Hf(SeO₃)₂ [P2₁/c] / DFT (r2SCAN) / constant-volume heat capacity at 50 K: 42.3 J/(mol K) / constant-volume heat capacity at 100 K: 85.5 J/(mol K) / constant-volume heat capacity at 200 K: 139.5 J/(mol K) / constant-volume heat capacity at 298 K: 170.1 J/(mol K) / constant-volume heat capacity at 600 K: 205.2 J/(mol K) / constant-volume heat capacity at 1000 K: 216.9 J/(mol K)
Cs₂PbO₃ [Cmcm] / DFT (r2SCAN) / constant-volume heat capacity at 50 K: 62.4 J/(mol K) / constant-volume heat capacity at 100 K: 92.4 J/(mol K) / constant-volume heat capacity at 200 K: 120.6 J/(mol K) / constant-volume heat capacity at 298 K: 133.8 J/(mol K) / constant-volume heat capacity at 600 K: 145.2 J/(mol K) / constant-volume heat capacity at 1000 K: 148.2 J/(mol K)
Na2B2S5 [Pnma] / DFT (r2SCAN) / constant-volume heat capacity at 50 K: 61.2 J/(mol K) / constant-volume heat capacity at 100 K: 109.8 J/(mol K) / constant-volume heat capacity at 200 K: 156.6 J/(mol K) / constant-volume heat capacity at 298 K: 180.0 J/(mol K) / constant-volume heat capacity at 600 K: 208.8 J/(mol K) / constant-volume heat capacity at 1000 K: 217.8 J/(mol K)
CdInSbTe [R3m] / r2SCAN+rVV10 / constant-volume heat capacity at 50 K: 50.0 J/(mol K) / constant-volume heat capacity at 100 K: 79.2 J/(mol K) / constant-volume heat capacity at 200 K: 93.6 J/(mol K) / constant-volume heat capacity at 298 K: 96.8 J/(mol K) / constant-volume heat capacity at 600 K: 99.2 J/(mol K) / constant-volume heat capacity at 1000 K: 99.6 J/(mol K)
Mn₂TeS₆ [C2/m] / r2SCAN+rVV10 / constant-volume heat capacity at 50 K: 38.7 J/(mol K) / constant-volume heat capacity at 100 K: 108.0 J/(mol K) / constant-volume heat capacity at 200 K: 180.0 J/(mol K) / constant-volume heat capacity at 298 K: 202.5 J/(mol K) / constant-volume heat capacity at 600 K: 218.7 J/(mol K) / constant-volume heat capacity at 1000 K: 222.3 J/(mol K)
SrSn₂As₂ [R-3m] / r2SCAN+rVV10 / constant-volume heat capacity at 50 K: 55.5 J/(mol K) / constant-volume heat capacity at 100 K: 97.0 J/(mol K) / constant-volume heat capacity at 200 K: 116.5 J/(mol K) / constant-volume heat capacity at 298 K: 121.0 J/(mol K) / constant-volume heat capacity at 600 K: 124.0 J/(mol K) / constant-volume heat capacity at 1000 K: 124.5 J/(mol K)
C₃H₆LiO₇P [P-1] / r2SCAN+rVV10 / constant-volume heat capacity at 50 K: 40 J/(mol K) / constant-volume heat capacity at 100 K: 86 J/(mol K) / constant-volume heat capacity at 200 K: 157 J/(mol K) / constant-volume heat capacity at 298 K: 212 J/(mol K) / constant-volume heat capacity at 600 K: 313 J/(mol K) / constant-volume heat capacity at 1000 K: 371 J/(mol K)
ScGaCr₂O₆ [R3] / r2SCAN+U / constant-volume heat capacity at 50 K: 11 J/(mol K) / constant-volume heat capacity at 100 K: 52 J/(mol K) / constant-volume heat capacity at 200 K: 135 J/(mol K) / constant-volume heat capacity at 298 K: 182 J/(mol K) / constant-volume heat capacity at 600 K: 229 J/(mol K) / constant-volume heat capacity at 1000 K: 242 J/(mol K)
hexagonal LaCl₃ / r2SCAN+rVV10 / constant-volume heat capacity at 50 K: 28.4 J/(mol K) / constant-volume heat capacity at 100 K: 65.2 J/(mol K) / constant-volume heat capacity at 200 K: 88.8 J/(mol K) / constant-volume heat capacity at 298 K: 94.4 J/(mol K) / constant-volume heat capacity at 600 K: 98.4 J/(mol K) / constant-volume heat capacity at 1000 K: 99.2 J/(mol K) [observed: heat capacity 23.48 cal/(mol K) (300.11 K, adiabatic calorimetry)]
CrZrSnO₆ [P4₂nm] / r2SCAN+U / constant-volume heat capacity at 50 K: 18.0 J/(mol K) / constant-volume heat capacity at 100 K: 61.2 J/(mol K) / constant-volume heat capacity at 200 K: 131.4 J/(mol K) / constant-volume heat capacity at 298 K: 169.2 J/(mol K) / constant-volume heat capacity at 600 K: 207.0 J/(mol K) / constant-volume heat capacity at 1000 K: 217.8 J/(mol K)
Ba₇In(BO₃)₆ [R-3] / DFT (r2SCAN) / constant-volume heat capacity at 50 K: 157 J/(mol K) / constant-volume heat capacity at 100 K: 320 J/(mol K) / constant-volume heat capacity at 200 K: 480 J/(mol K) / constant-volume heat capacity at 298 K: 570 J/(mol K) / constant-volume heat capacity at 600 K: 704 J/(mol K) / constant-volume heat capacity at 1000 K: 758 J/(mol K)
SrRuVO₆ [P3] / DFT (r2SCAN) / constant-volume heat capacity at 50 K: 29.7 J/(mol K) / constant-volume heat capacity at 100 K: 72.0 J/(mol K) / constant-volume heat capacity at 200 K: 134.1 J/(mol K) / constant-volume heat capacity at 298 K: 169.2 J/(mol K) / constant-volume heat capacity at 600 K: 207.0 J/(mol K) / constant-volume heat capacity at 1000 K: 217.8 J/(mol K)
Rb2NiF4 [I4/mmm] / r2SCAN+U / constant-volume heat capacity at 50 K: 43.4 J/(mol K) / constant-volume heat capacity at 100 K: 95.9 J/(mol K) / constant-volume heat capacity at 200 K: 142.8 J/(mol K) / constant-volume heat capacity at 298 K: 158.2 J/(mol K) / constant-volume heat capacity at 600 K: 170.1 J/(mol K) / constant-volume heat capacity at 1000 K: 172.9 J/(mol K)
Ag₂GaAlO₄ [I-4] / DFT (r2SCAN) / constant-volume heat capacity at 50 K: 48.0 J/(mol K) / constant-volume heat capacity at 100 K: 82.4 J/(mol K) / constant-volume heat capacity at 200 K: 128.8 J/(mol K) / constant-volume heat capacity at 298 K: 154.4 J/(mol K) / constant-volume heat capacity at 600 K: 184.8 J/(mol K) / constant-volume heat capacity at 1000 K: 193.6 J/(mol K)
beta-CdC₂O₄ / DFT (r2SCAN) / constant-volume heat capacity at 50 K: 24.5 J/(mol K) / constant-volume heat capacity at 100 K: 53.9 J/(mol K) / constant-volume heat capacity at 200 K: 86.8 J/(mol K) / constant-volume heat capacity at 298 K: 107.1 J/(mol K) / constant-volume heat capacity at 600 K: 141.4 J/(mol K) / constant-volume heat capacity at 1000 K: 158.9 J/(mol K)
BaHo2CuO5 [Pnma] / DFT (r2SCAN) / constant-volume heat capacity at 50 K: 37.8 J/(mol K) / constant-volume heat capacity at 100 K: 91.8 J/(mol K) / constant-volume heat capacity at 200 K: 158.4 J/(mol K) / constant-volume heat capacity at 298 K: 188.1 J/(mol K) / constant-volume heat capacity at 600 K: 214.2 J/(mol K) / constant-volume heat capacity at 1000 K: 220.5 J/(mol K)
KCo(HCO₂)₃ [C2/c] / r2SCAN+U / constant-volume heat capacity at 50 K: 48 J/(mol K) / constant-volume heat capacity at 100 K: 116 J/(mol K) / constant-volume heat capacity at 200 K: 174 J/(mol K) / constant-volume heat capacity at 298 K: 200 J/(mol K) / constant-volume heat capacity at 600 K: 260 J/(mol K) / constant-volume heat capacity at 1000 K: 300 J/(mol K)
Sr₄NiO₆ [R-3c] / r2SCAN+U / constant-volume heat capacity at 50 K: 38 J/(mol K) / constant-volume heat capacity at 100 K: 103 J/(mol K) / constant-volume heat capacity at 200 K: 190 J/(mol K) / constant-volume heat capacity at 298 K: 229 J/(mol K) / constant-volume heat capacity at 600 K: 262 J/(mol K) / constant-volume heat capacity at 1000 K: 270 J/(mol K)
Sc2SeO6 [P321] / DFT (r2SCAN) / constant-volume heat capacity at 50 K: 13.5 J/(mol K) / constant-volume heat capacity at 100 K: 50.4 J/(mol K) / constant-volume heat capacity at 200 K: 118.8 J/(mol K) / constant-volume heat capacity at 298 K: 160.2 J/(mol K) / constant-volume heat capacity at 600 K: 204.3 J/(mol K) / constant-volume heat capacity at 1000 K: 216.9 J/(mol K)
MnGa₂TeSe₃ [P1] / r2SCAN+rVV10 / constant-volume heat capacity at 50 K: 63.7 J/(mol K) / constant-volume heat capacity at 100 K: 117.6 J/(mol K) / constant-volume heat capacity at 200 K: 155.4 J/(mol K) / constant-volume heat capacity at 298 K: 165.2 J/(mol K) / constant-volume heat capacity at 600 K: 172.2 J/(mol K) / constant-volume heat capacity at 1000 K: 173.6 J/(mol K)
ZnCrF₆ [R-3] / r2SCAN+U / constant-volume heat capacity at 50 K: 28.8 J/(mol K) / constant-volume heat capacity at 100 K: 77.6 J/(mol K) / constant-volume heat capacity at 200 K: 136.8 J/(mol K) / constant-volume heat capacity at 298 K: 164.0 J/(mol K) / constant-volume heat capacity at 600 K: 188.8 J/(mol K) / constant-volume heat capacity at 1000 K: 195.2 J/(mol K)
β-SrNH / DFT (r2SCAN) / constant-volume heat capacity at 50 K: 13.2 J/(mol K) / constant-volume heat capacity at 100 K: 28.8 J/(mol K) / constant-volume heat capacity at 200 K: 45.6 J/(mol K) / constant-volume heat capacity at 298 K: 54.0 J/(mol K) / constant-volume heat capacity at 600 K: 62.7 J/(mol K) / constant-volume heat capacity at 1000 K: 66.6 J/(mol K)
SrNi₂Al₉ [P6/mmm] / DFT (r2SCAN) / constant-volume heat capacity at 50 K: 48 J/(mol K) / constant-volume heat capacity at 100 K: 142 J/(mol K) / constant-volume heat capacity at 200 K: 236 J/(mol K) / constant-volume heat capacity at 298 K: 268 J/(mol K) / constant-volume heat capacity at 600 K: 290 J/(mol K) / constant-volume heat capacity at 1000 K: 296 J/(mol K)
NiNb2O6 [P321] / r2SCAN+U / constant-volume heat capacity at 50 K: 17.1 J/(mol K) / constant-volume heat capacity at 100 K: 60.3 J/(mol K) / constant-volume heat capacity at 200 K: 132.3 J/(mol K) / constant-volume heat capacity at 298 K: 169.2 J/(mol K) / constant-volume heat capacity at 600 K: 207.0 J/(mol K) / constant-volume heat capacity at 1000 K: 217.8 J/(mol K)